r2SCAN run on Ca4Ag5Au2 (P2/m) finished: absorption of a small sphere in water (400 to 700 nm) = 31 μm²/μm³, absorption of a small sphere in water (700 to 1350 nm) = 7.6 μm²/μm³
r2SCAN run on Mn2Co4GaGe (#166) finished: absorption of a small sphere in water (400 to 700 nm) = 7.8 μm²/μm³, absorption of a small sphere in water (700 to 1350 nm) = 7.1 μm²/μm³